We ran PET-OMat-S (machine-learned potential) on BeZn3S4 in I-42m and found that its unit cell volume is 297.7 Å³ and its number of atoms in the cell is 16.
We ran r²SCAN on Y$_3$PtAu$_2$In$_3$ in No. 189 and found that its conventional cell volume (9 atoms) is 201.5 Å³ and its volume per atom is 22.38 Å³.
We ran MACE-MPA-0+D3(BJ) (machine-learned potential) on SrSnTeO$_6$ in No. 149 and found that its conventional cell volume (Z = 1) is 134.0 Å³ and its volume per atom is 14.89 Å³.
When CsKZn$_2$P$_2$ in No. 164 is calculated with PBEsol+D3, the conventional cell volume is 150.8 Å³ and the number of formula units Z is 1.
We ran PBE+D3(BJ) on NbS$_2$Cl$_2$ in No. 12 and found that its cell volume V (Z = 4) is 420.9 Å³.
When InGaPSb in No. 25 is calculated with PET-MAD-S 1.6 (machine-learned potential), the conventional cell volume is 108.5 Å³ and the number of atoms in the cell is 4.
We ran PBEsol on Cd$_6$Se$_2$Te$_3$S in No. 5 and found that its conventional cell volume (24 atoms) is 585.6 Å³.
We ran PBE on Cr3Fe2NiC in Fd-3m and found that its unit cell volume (Z = 16) is 1186 Å³.
We ran HSE06 on h-BN-type MgO and found that its unit cell volume (Z = 2) is 44.00 Å³.
We ran PBEsol+D3(BJ) on cubic Rb$_3$Sb in No. 225 and found that its unit-cell volume is 611.7 Å³, its number of formula units Z is 4 and its volume per atom is 38.23 Å³.
When Mn$_2$CoGe in No. 123 is calculated with MACE-MPA-0 (machine-learned potential), the cell volume is 48.87 Å³ and the number of atoms in the cell is 4.
When K$_2$RbBiF$_6$ in No. 225 is calculated with r²SCAN, the unit-cell volume (Z = 4) is 914.3 Å³.